Rb2Hg3ZnF12 in R-3m was studied in DFT-r2SCAN, where its DOS at the Fermi level equals 0.26 per eV per atom.

Within DFT-r2SCAN, AuCr2S4 in Fd-3m is found to have a S quadrupolar asymmetry parameter η_Q of 0.00, a magnitude of e²qQ/h at the S site of 8.49 MHz and a highest-frequency S NQR line of 4.24 MHz.

Within DFT-PBEsol, Hf2Ti4CN5 in P3m1 is found to have a minimum optical phonon frequency ω_min at the Γ point (imaginary modes negative) of 96.02 cm-1, a 300 K lattice-scattering resistivity in the basal plane of 20.43 uOhm cm, a c-axis resistivity due to electron-phonon scattering at room temperature of 24.31 uOhm cm, an electron-phonon coupling constant λ of 0.644 and an electron mean free path (EMFP) at room temperature of 4.557 nm.

Within r2SCAN+rVV10, C24H26N4O14 in P-1 is found to have a conduction-band effective mass at 7° to the b direction of 4.5 m_e and an electron effective mass m_e* at 18° from c of 30 m_e.

Within DFT-PBEsol, Zn2SiO4-III (applied [001]–[010] shear of +4.5%) is found to have a minimum optical phonon frequency ω_min at the Γ point (imaginary modes negative) of 65.61 cm-1.

Within r2SCAN+rVV10, C16H14N4OS in P-1 is found to have an effective hole mass 4° away from the [110] direction of 2.8 m_e, an effective hole mass 22° away from the [1−10] direction of 29 m_e and an effective hole mass along a direction tilted 12° from the c axis of 43 m_e.

Within r2SCAN+rVV10, ordered InGe1.5Si0.5S in P3m1 is found to have an enthalpy of formation of -0.34 eV atom⁻¹.

Within DFT-PBEsol, LaAgC in P4/nmm is found to have a mean atomic volume of 21.0 Å^3/atom.